DFT results

Task: estimate the r2SCAN+rVV10 result for AgBiTeBr2 [Cmcm].
Answer: volumetric mass density 6.86 g/cm^3, decomposition energy (negative if stable) 48 meV per atom and E_coh per atom 2.70 eV per atom

Q: What does r2SCAN+rVV10 give for Zr5Sn2Te2S10 [Cm]?
A: The volumetric mass density is 4.33 g/cm^3, the decomposition energy (negative if stable) is 67 meV per atom and the E_coh per atom is 5.23 eV per atom.

Q: What does r²SCAN give for NbVNi2Pt2 [P4/mmm] (spin polarization neglected)?
A: The volumetric mass density is 13.04 g/cm^3, the E_coh per atom is 5.72 eV per atom and the electronic DOS g(E_F) is 0.63 per eV per atom.

Task: estimate the r2SCAN+rVV10 result for Tl5InTe4 [P-1].
Answer: volumetric mass density 7.86 g/cm^3 and E_coh per atom 2.78 eV per atom

Task: estimate the r²SCAN result for Li5Ir2Sn [Pn-3m].
Answer: volumetric mass density 7.74 g/cm^3, E_coh per atom 3.39 eV per atom and electronic DOS g(E_F) 0.25 per eV per atom

Task: estimate the r2SCAN+rVV10 result for Tl2PdSe2 [Pbam].
Answer: volumetric mass density 8.82 g/cm^3, E_coh per atom 3.34 eV per atom and electronic DOS g(E_F) 0.079 per eV per atom

Q: What does r2SCAN+rVV10 give for Cu3MoCl6 [P31m]?
A: The volumetric mass density is 3.88 g/cm^3 and the E_coh per atom is 3.44 eV per atom.

Task: estimate the r2SCAN+rVV10 result for LaPt2B [P6222].
Answer: volumetric mass density 12.80 g/cm^3, decomposition energy (negative if stable) -6 meV per atom, E_coh per atom 6.68 eV per atom and electronic DOS g(E_F) 0.27 per eV per atom

Q: What does r2SCAN+rVV10 give for BaIrB [P4/nmm]?
A: The volumetric mass density is 7.54 g/cm^3 and the E_coh per atom is 5.85 eV per atom.

Task: estimate the r²SCAN result for YbB2C2 [P4/mbm].
Answer: volumetric mass density 7.15 g/cm^3, decomposition energy (negative if stable) 7 meV per atom, E_coh per atom 6.43 eV per atom and electronic DOS g(E_F) 0.71 per eV per atom

Task: estimate the r2SCAN+rVV10 result for 1T-IrTe2.
Answer: volumetric mass density 10.17 g/cm^3, E_coh per atom 4.51 eV per atom and electronic DOS g(E_F) 0.566 per eV per atom
When IrTe2 (P-3m1) is measured, the density is 10.3 g/cm³ (X-ray density).

Task: estimate the r2SCAN+U result for CdCo2O4 [Fd-3m].
Answer: volumetric mass density 6.71 g/cm^3 and decomposition energy (negative if stable) 0 meV per atom

Q: What does GGA-PBE give for SmFeSb2 [P4/nmm]?
A: The volumetric mass density is 7.95 g/cm^3, the decomposition energy (negative if stable) is 78 meV per atom and the electronic DOS g(E_F) is 0.67 per eV per atom.

Q: What does r²SCAN give for Rb3YP2 [Ibam]?
A: The volumetric mass density is 2.98 g/cm^3, the decomposition energy (negative if stable) is 8 meV per atom and the E_coh per atom is 2.99 eV per atom.

Q: What does r²SCAN give for Mg5Mn2O7 [I4/mmm]?
A: The volumetric mass density is 4.16 g/cm^3, the decomposition energy (negative if stable) is 32 meV per atom and the E_coh per atom is 5.13 eV per atom.

Task: estimate the r²SCAN result for CsAgBr2 [Cmcm].
Answer: volumetric mass density 4.84 g/cm^3, decomposition energy (negative if stable) -1 meV per atom and E_coh per atom 2.82 eV per atom

Task: estimate the r2SCAN+rVV10 result for RbSc2Cl2F5 [I4/mmm].
Answer: volumetric mass density 2.98 g/cm^3, decomposition energy (negative if stable) 142 meV per atom and E_coh per atom 5.16 eV per atom

Task: estimate the r²SCAN result for NaPdZr2F11 [C2/m].
Answer: volumetric mass density 3.84 g/cm^3, decomposition energy (negative if stable) 12 meV per atom and E_coh per atom 5.14 eV per atom

Task: estimate the r2SCAN+rVV10 result for PbPrCl5 [P-6m2].
Answer: volumetric mass density 4.70 g/cm^3 and decomposition energy (negative if stable) 268 meV per atom

Q: What does r²SCAN give for LiMn2FeC [P4/mmm]?
A: The volumetric mass density is 4.82 g/cm^3, the E_coh per atom is 3.99 eV per atom and the electronic DOS g(E_F) is 0.059 per eV per atom.

Task: estimate the r²SCAN result for Sr3Fe2O7 [I4/mmm].
Answer: volumetric mass density 5.48 g/cm^3, decomposition energy (negative if stable) -3 meV per atom, E_coh per atom 5.31 eV per atom and electronic DOS g(E_F) 0.12 per eV per atom

Q: What does r2SCAN+U give for Ba5Mn2O9 [Imm2]?
A: The volumetric mass density is 6.08 g/cm^3.

Task: estimate the r2SCAN+rVV10 result for CsI3 [Pnma].
Answer: volumetric mass density 4.59 g/cm^3, decomposition energy (negative if stable) -13 meV per atom and E_coh per atom 2.24 eV per atom
When CsI3 (Pnma) is measured, the density is 4.47 g/cm³ (orthorhombic, 298 K).

Task: estimate the r²SCAN result for KAg2F6 [P4/m].
Answer: volumetric mass density 4.05 g/cm^3, decomposition energy (negative if stable) 23 meV per atom, E_coh per atom 3.02 eV per atom and electronic DOS g(E_F) 0.12 per eV per atom

Task: estimate the r2SCAN+rVV10 result for Au3BSe3 [R3c].
Answer: volumetric mass density 8.46 g/cm^3 and E_coh per atom 3.56 eV per atom

Task: estimate the r²SCAN result for NaF [Cmmm].
Answer: volumetric mass density 2.57 g/cm^3, decomposition energy (negative if stable) 64 meV per atom and E_coh per atom 3.86 eV per atom
Experimentally, NaF (NaCl structure, Fm-3m) has a cohesive energy of 3.92 eV per atom. Experimentally, NaF (phase not stated) has a density of 2790 kg/m³ (single crystal, cubic m3m).

Task: estimate the r²SCAN result for NaRa2IO6 [R-3m].
Answer: volumetric mass density 7.47 g/cm^3, decomposition energy (negative if stable) 40 meV per atom and E_coh per atom 4.14 eV per atom

Task: estimate the r2SCAN+rVV10 result for NaLiGa2S4 [I-4].
Answer: volumetric mass density 2.90 g/cm^3, decomposition energy (negative if stable) 22 meV per atom and E_coh per atom 3.78 eV per atom

Task: estimate the r²SCAN result for Tb2Ni2Ir2As3 [I-4m2].
Answer: volumetric mass density 11.16 g/cm^3, decomposition energy (negative if stable) 28 meV per atom and electronic DOS g(E_F) 0.39 per eV per atom

Q: What does GGA-PBE give for CaV2B6 [P6/mmm]?
A: The volumetric mass density is 4.22 g/cm^3, the decomposition energy (negative if stable) is 40 meV per atom, the E_coh per atom is 6.15 eV per atom and the electronic DOS g(E_F) is 0.34 per eV per atom.

Q: What does r²SCAN give for Sc2GeS [I41/amd]?
A: The volumetric mass density is 4.15 g/cm^3, the decomposition energy (negative if stable) is 0 meV per atom and the electronic DOS g(E_F) is 0.15 per eV per atom.

Q: What does r²SCAN give for LaPtSi [I41md]?
A: The volumetric mass density is 9.00 g/cm^3, the decomposition energy (negative if stable) is -70 meV per atom and the electronic DOS g(E_F) is 0.64 per eV per atom.